La2CoPtN [P4/mmm] was studied in r²SCAN, where its log moment slope with log volume equals 1.18 and its hydrostatic bulk modulus equals 110 GPa.
CrO$_{9}$Sb$_{2}$Sr$_{3}$ [P$\bar{3}$m1, trigonal] was studied in r2SCAN+U, where its log moment slope with log volume equals 0.07 and its hydrostatic bulk modulus equals 159 GPa.
DyMn6Ge6 [P6/mmm, No. 191] was studied in r²SCAN (remark: 4f moments left out), where its log moment slope with log volume equals 1.02 and its hydrostatic bulk modulus equals 133 GPa.
Within r²SCAN, NiPt$_{3}$ [I4/mmm, tetragonal] is found to have a log moment slope with log volume of 1.60 and a hydrostatic bulk modulus of 247 GPa.
Within r2SCAN+U, Al$_{2}$GeNiO$_{6}$ [R3, rhombohedral] is found to have a log moment slope with log volume of 0.00 and a hydrostatic bulk modulus of 237 GPa.
Within r²SCAN, GaPtV$_{2}$ [P4/mmm, tetragonal] is found to have a log moment slope with log volume of 2.16 and a hydrostatic bulk modulus of 165 GPa.
SiSr$_{2}$Zn [Amm2, orthorhombic] was studied in r²SCAN, where its log moment slope with log volume equals 0.74 and its hydrostatic bulk modulus equals 34.4 GPa.
Cu$_{6}$MnPd [P$\bar{6}$m2, hexagonal] was studied in r²SCAN, where its log moment slope with log volume equals 0.20 and its hydrostatic bulk modulus equals 153 GPa.